rhombohedral ordered TiNiGe₀.₅Si₀.₅ [R3m] / DFT-PBEsol / E_f: -0.8 eV/atom
tetragonal Ba₂CuGa₃Ge₄ [P-4m2] / DFT (r2SCAN) / E_f: -0.4 eV/atom